First-principles data

Q: What does Boltzmann equation in r²SCAN+rVV10 give for Ge1 Pb1 Rb2 (C2, monoclinic) (temperature: 300)?
A: The direction-averaged lattice thermal conductivity κ_L at 300 K from dispersion-corrected r2SCAN is 0.24 W m⁻¹ K⁻¹, the 300 K lattice thermal conductivity (LTC) in the lowest-κ direction from r2SCAN Boltzmann transport calculations is 0.22 W m⁻¹ K⁻¹, the max-to-min anisotropy ratio of the phonon thermal conductivity at 300 K from r²SCAN BTE calculations is 1.24, the r2SCAN BTE mode-averaged phonon linewidth normalized by frequency at 300 K is 6.66 % and the coherence fraction κ_C/(κ_P + κ_C) at 300 K from r2SCAN BTE calculations is 41.90 %.